Computed values

compound & symmetry & system & method & work function [eV] \\
\hline
ZrSi & I41/amd & (001) surface & DFT (r2SCAN) & 3.16 \\
BaAg2Zn2 & I4/mmm & (100) surface, 7.1 Å film & r²SCAN+SOC & 3.19 \\
VYB4 & Pbam, No. 55 & (010)-oriented surface, 2 B termination above Y & DFT (r2SCAN) & 4.18 \\
Sc3BC3 & - & thin film exposing the (110) face, about 12 Å thick (on the ordered crystal's own axes) & HSEsol+SOC & 3.90 \\